Computed values

* Hf2ZnN (R-3m): r²SCAN lowest optical phonon at the zone centre (negative if imaginary) 114.3 cm⁻¹
* orthorhombic cobalt rhodium fluoride (CoRh$_2$F$_{11}$) (Iba2, orthorhombic): r²SCAN+U+rVV10 electrons per atom (filled shells, Co 3d) 7.0, band centre from the Fermi level (filled shells, Co 3d) -3.02 eV, electrons per atom (filled shells, Rh 4d) 6.5, band centre from the Fermi level (filled shells, Rh 4d) -3.95 eV, electrons per atom (filled shells, F 2p) 5.5, band centre from the Fermi level (filled shells, F 2p) -3.78 eV
* monoclinic lanthanum aluminum selenide (LaAlSe$_2$) (Pm, monoclinic): HSE calculated least direct gap 1.32 eV, calculated band gap with spin-orbit coupling 0.61 eV
* Ba2CdF6 (Immm): PBE0 calculated band gap 7.57 eV
* Cu2MgO3 (Pmmn): r²SCAN density 5.57 g/cm³, energy above competing phases 34 meV/atom, cohesive energy 4.47 eV/atom
* tetragonal intermetallic Mg$_{12}$PdIn$_3$ (P4/mmm, tetragonal): r²SCAN mean Bader charge (Mg) 1.19 e, mean Bader charge (Pd) -4.67 e, mean Bader charge (In) -3.22 e
* hexagonal intermetallic UCoAl (P-62m, hexagonal): r²SCAN magnetisation 0.39 T, spin polarisation at Fermi level 1 %
* tetragonal intermetallic LiMn$_2$Pd$_3$ (P4/nmm, tetragonal): r²SCAN volume 14.4 Å³/atom
* interface between Mo(110) and X1 oxyorthosilicate-type La$_2$SiO$_5$(100): r²SCAN+rVV10 spacing 2.03 Å
* cubic iridium triarsenide (Im-3, cubic): r²SCAN nearest neighbours (Ir–As) 2.45 Å
* hexagonal Ba$_3$(BO$_3$)As (P6$_3$/mmc, hexagonal), Se$_{\mathrm{As}}$: r²SCAN with HSE06 band edges (remark: further charges may be stable) transition level above valence band (+1/0) 2.23 eV, transition level below conduction band (+1/0) 0.06 eV
* tetragonal Ba$_8$Y$_4$CuW$_3$O$_{24}$ (I4/mmm, tetragonal): r²SCAN volume 15.0 Å³/atom
* monoclinic hafnium titanium nickel silicide (HfTi$_3$Ni$_3$Si$_5$) (Pm, monoclinic), V$_{\mathrm{Ti}}$ (q = 0) (next to 3 Ni, 7 Si and 2 Ti), simulation box of 24 atoms: r²SCAN density of states within about 0.4 eV of the Fermi level 0.618 states/eV per atom
* hexagonal titanium antimonide (Ti$_5$Sb) (P-62m, hexagonal): r²SCAN colour CIELAB (L*) 80, colour CIELAB (a*) 0.00, colour CIELAB (b*) 1, colour CIELAB (C*) 1
* monoclinic As$_3$PTe$_6$ (Cm, monoclinic): r²SCAN+D3(BJ) volume 28.7 Å³/atom
* orthorhombic sodium neptunium oxide (Na$_2$NpO$_4$) (Pbam, orthorhombic): HSE calculated band gap 3.43 eV